Computed values

ThC4 (space group No. 164) by DFT (r2SCAN) => volume 13.8 Å³ per atom
LaRh2B2C (space group No. 139), using the LaNi2B2C cell parameters by DFT (PBEsol) => mean distance to the nearest neighbour 1.873 Å, mean distance from the Rh site to its 4 nearest neighbours 2.112 Å